Mg4SeTe3 [Pmn21] by r²SCAN => unit cell volume 508.3 Å³, number of formula units Z 2
full-Heusler LiRh2Si by r²SCAN => unit cell volume (Z = 4) 189.4 Å³, volume per atom 11.84 Å³
MgSb2 [Immm] by HSE06 => unit cell volume 310.2 Å³, number of formula units Z 4
RhSc [P4/mmm] by HSE06 => unit cell volume (2 atoms) 32.94 Å³, volume per atom 16.47 Å³
BaCa26(O2)27 [I4/mmm] by r²SCAN => unit cell volume 1972 Å³, number of atoms in the cell 162
Ge2Pt2Sr [P4/nmm] by r²SCAN => unit cell volume 196.9 Å³, number of atoms in the cell 10
θ-Al2Cu [I4/mcm] by r²SCAN => unit cell volume (12 atoms) 172.8 Å³
Na2CaBr4 [I4/mmm] by r2SCAN+rVV10 => unit cell volume (Z = 2) 403.9 Å³
In4Sr3Y [P4/mmm] by r²SCAN => unit cell volume 251.8 Å³, number of formula units Z 1, volume per atom 31.47 Å³
Er5Sb2Si2 [Cmce] by LDA => unit cell volume (Z = 4) 839.2 Å³
AsF8Sb [P21/m] by r2SCAN+rVV10 => unit cell volume 296.0 Å³, number of formula units Z 2
ClI [P21/c] by HSEsol => unit cell volume 587.7 Å³, number of formula units Z 8